* AgPuSe2 (space group P-421m): r²SCAN+rVV10 valence band edge splitting ΔEv between spin channels 0.45 eV, onset of opposite-spin states above the bottom of the conduction band 0.60 eV
* CsEu(BH4)3 (space group P21212): DFT (r2SCAN) valence band edge splitting ΔEv between spin channels 4.43 eV, onset of opposite-spin states above the bottom of the conduction band 0.42 eV
* C11H15CuN3O5 (space group P-1): r²SCAN+rVV10 valence band edge splitting ΔEv between spin channels 0.00 eV, onset of opposite-spin states above the bottom of the conduction band 0.76 eV
* K2NpPuBr8 (space group P-1): r²SCAN+U valence band edge splitting ΔEv between spin channels 1.26 eV, onset of opposite-spin states above the bottom of the conduction band 1.67 eV
* MgCo2Mn4O12 (space group C2): r²SCAN+U+rVV10 valence band edge splitting ΔEv between spin channels 0.44 eV, onset of opposite-spin states above the bottom of the conduction band 0.61 eV
* Ru2OF5 (space group P3121): DFT (r2SCAN) valence band edge splitting ΔEv between spin channels 0.05 eV, onset of opposite-spin states above the bottom of the conduction band 0.02 eV
* RaFe2F7 (space group P-1): r²SCAN+U valence band edge splitting ΔEv between spin channels 1.76 eV, onset of opposite-spin states above the bottom of the conduction band 2.97 eV
* Cs2SrCo3F12 (space group C2/m): r²SCAN+U valence band edge splitting ΔEv between spin channels 0.80 eV, onset of opposite-spin states above the bottom of the conduction band 0.03 eV
* Sr2CeNpS6 (space group P21/c): r²SCAN+rVV10 valence band edge splitting ΔEv between spin channels 0.74 eV, onset of opposite-spin states above the bottom of the conduction band 0.05 eV
* Ti2VO5(OH) (space group P21/c): r²SCAN+U valence band edge splitting ΔEv between spin channels 1.63 eV, onset of opposite-spin states above the bottom of the conduction band 0.29 eV
* Ba7Cr(BO3)6 (space group P-1): r²SCAN+U valence band edge splitting ΔEv between spin channels 0.03 eV, onset of opposite-spin states above the bottom of the conduction band 1.91 eV
* Rb3Ce2PuS6 (space group C2/m): r²SCAN+rVV10 valence band edge splitting ΔEv between spin channels 2.13 eV, onset of opposite-spin states above the bottom of the conduction band 0.62 eV
* Li2IrF6 (space group P42/mnm): DFT (r2SCAN) valence band edge splitting ΔEv between spin channels 0.30 eV, onset of opposite-spin states above the bottom of the conduction band 2.67 eV